When 2H-Si is calculated with time-dependent r2SCAN, the TDDFT principal electron energy-loss peak position is 17.0 eV.